C10H16N2O3S4 in #15 by r²SCAN+rVV10 -> energy above the ground-state hull 243 meV/atom, atomisation energy per atom 4.32 eV per atom, ρ 1.60 g cm⁻³
KTiI3 in P1 by r²SCAN+U+rVV10 -> first-neighbor distance r(Ti–I) 2.92 Å, first-neighbor distance r(K–I) 3.46 Å
Ag2CdSiTeS3 in Cm by HSE06 + spin-orbit coupling -> largest principal value of the undoped σ/τ tensor at 900 K 0.00080 ×10¹⁸ per Ω m s, relaxation-time-normalized conductivity at 900 K (undoped, second-highest principal value) 0.00061 ×10¹⁸ per Ω m s, lowest principal conductivity over scattering time at 900 K without doping 0.00053 ×10¹⁸ per Ω m s
CaLaAuCu in #156 by vdW-DF-C09 -> calculated band gap Eg 0.00 eV